DFT results

crystal; space group; system; functional; frequency at 50% cumulative lattice thermal conductivity for 100 nm grains [1/cm]; frequency at 90% cumulative lattice thermal conductivity for 100 nm grains [1/cm]
Ti2Ni2SnSb; No. 122; calculated at 300 K; r²SCAN; 83; 197